{"compound": "RbPuCl5", "space_group": "C2/c", "method": "r2SCAN+U", "shortest Pu–Cl distance [angstrom]": 2.54, "shortest Rb–Cl distance [angstrom]": 3.30}
{"compound": "FeMgLa2O6", "space_group": "C2/m, No. 12", "system": "gap: own, wavelength: 193, period: 100, width: 30, height: 150", "method": "Meep, on r2SCAN", "wire grid polarizer contrast ratio at 193 nm [dB]": 32.0, "transmittance of the wire-grid polariser at a wavelength of 193 nm [%]": 30}